According to r²SCAN with independent particles and G0W0's gap, at 589 nm, wolframite-type InVO4 [P2/c, No. 13] has a Δn at 589 nm (for hν < direct Eg) of 0.238 and a sub-direct-gap refractive index n(589 nm) of 2.53.